Pm-3m ScAl3(100) on P63/mmc CrSb(10-10) by r²SCAN+rVV10 → work of separation 1.79 J/m², shortest distance across 2.58 Å, contact potential -1.24 eV
BaBi2S4 in R-3m, no. 166 by mBEEF → mean electron effective mass 0.37 m_e
Be2Sn2SbP3 in C2, no. 5 by HSE → calculated least direct gap 1.14 eV, calculated band gap with spin-orbit coupling 0.93 eV
Pnma LaRhO3(100)/F-43m AlP(110) heterojunction by r²SCAN+rVV10 with HSE06 band edges → valence offset (film less substrate) 0.0507 eV, conduction offset (film less substrate) -0.0680 eV